Q: What does r2SCAN+rVV10 with HSE06 band edges give for P4/nmm NaMgAs(001) on P42/nmc ZrO2(100), fit 2?
A: The VBO (NaMgAs − ZrO₂) is 3.35 eV and the CBO (NaMgAs − ZrO₂) is -0.584 eV.